Calculated properties

crystal  symmetry  functional  crystallographic density Dx [g/cm^3]  decomposition energy ΔEd (compound minus competing phases) [meV/atom]  cohesive energy [eV per atom]  Fermi-level density of states [per eV per atom]
Ag2MnGaTe4  I-4  DFT-r2SCAN  5.74  31  2.92  0.39